DFT results

* BeZnSn<sub>2</sub>Sb<sub>4</sub> (I-4, no. 82): Boltzmann equation in r²SCAN ratio of the best direction's lattice thermal conductivity to the worst's at 300 K by the Boltzmann equation in r2SCAN 1.11, lattice thermal conductivity in its worst direction at 300 K by the Boltzmann equation in r2SCAN 13.29 W/(m K), mean width of the phonons, as a share of their frequency, in r2SCAN at 300 K 0.6 %, mean lattice thermal conductivity at 300 K by the Boltzmann equation in r2SCAN 14.25 W/(m K)